Ba₃MgO (#221); r2SCAN+rVV10; magnetic moment per formula unit: 0.00 μB
Li₄V₃Mn₃O₁₂ (#22); r2SCAN meta-GGA (remark: another spin order may be lower); magnetic moment per formula unit: 15.99 μB
UPtP₂ (#129); HSE06 hybrid DFT (remark: another spin order may be lower); magnetic moment per formula unit: 1.86 μB
Ba₃Mn₂FeO₉ (#156); r2SCAN+rVV10 (remark: doubtful: the smearing may have much effect on the result; another spin order may be lower); magnetic moment per formula unit: 3.88 μB
GaAl3Te6 (P1); r2SCAN meta-GGA; magnetic moment per formula unit: 0.00 μB
Fe₃Pd₄Pt (#139); DFT-LDA (remark: another spin order may be lower); magnetic moment per formula unit: 10.57 μB
Na₂CoO₃ (#36); r2SCAN meta-GGA; magnetic moment per formula unit: 0.00 μB
CaY₃Ir (#11); r2SCAN meta-GGA; magnetic moment per formula unit: 0.51 μB
potassium triselenide (#36); r2SCAN+rVV10; magnetic moment per formula unit: 0.00 μB
CeCoSi (P4/nmm); LDA (VWN); magnetic moment per formula unit: 0.00 μB
Co2MnIn (Fm-3m); HSE06 hybrid DFT (remark: other calculations of this phase find no net moment); magnetic moment per formula unit: 7.75 μB
TlInF₄ (#123); r2SCAN meta-GGA; magnetic moment per formula unit: 0.00 μB
NiRh2 (Immm); r2SCAN meta-GGA; magnetic moment per formula unit: 1.69 μB
RuNi₃Cu₄ (#35); vdW-DF-C09 (remark: another spin order may be lower); magnetic moment per formula unit: 1.03 μB
Zn₂SbBr₂ (#4); r2SCAN meta-GGA; magnetic moment per formula unit: 0.00 μB
Na₃YbF₆ (#148); r2SCAN meta-GGA; magnetic moment per formula unit: 1.0 μB
MnFe5Ni6 (Cmmm); r2SCAN meta-GGA; magnetic moment per formula unit: 22.06 μB
CaFe₁₂B₆ (#166); r2SCAN meta-GGA; magnetic moment per formula unit: 26.53 μB
Li₂CdSe₂ (#31); r2SCAN+rVV10; magnetic moment per formula unit: 0.00 μB
Fe2As (P4/nmm); r2SCAN meta-GGA (remark: in its own antiferromagnetic order); magnetic moment per formula unit: 0.00 μB
AgInFe₂Te₄ (#121); DFT (PBEsol); magnetic moment per formula unit: 0.00 μB
Hf4Zr2TiCrN4 (Imm2); HISS (remark: another spin order may be lower); magnetic moment per formula unit: 2.33 μB
BaRuC (#131); r2SCAN+rVV10 (remark: the magnetic order is undecided); magnetic moment per formula unit: 0.28 μB
FeNbTe₃ (#11); PBE+D3(BJ) (remark: other calculations of this phase find no net moment); magnetic moment per formula unit: 1.79 μB
CoPt (Imm2); rSCAN (remark: another spin order may be lower); magnetic moment per formula unit: 2.32 μB
FeCo₃ (#221); DFT (PBE); magnetic moment per formula unit: 7.21 μB
double perovskite tricalcium tungstate; r2SCAN+rVV10; magnetic moment per formula unit: 0.00 μB
L12 PtNi₃ (#221); r2SCAN meta-GGA; magnetic moment per formula unit: 2.85 μB
Zr₃Ni₄Ge₂ (#189); r2SCAN meta-GGA; magnetic moment per formula unit: 0.00 μB
WNi₂Zn (#225); r2SCAN meta-GGA; magnetic moment per formula unit: 0.00 μB
lithium vanadyl arsenate (#67); r2SCAN+U (remark: the magnetic order is undecided); magnetic moment per formula unit: 1.00 μB
MnPt₂Ga (#225); DFT (PBEsol) (remark: another spin order may be lower); magnetic moment per formula unit: 4.2 μB